Calculated properties

Compound & Symmetry & Theory & Formation energy [eV/atom] \\
\hline
Co2RuSn3 & Pmma & r²SCAN & 0.0 \\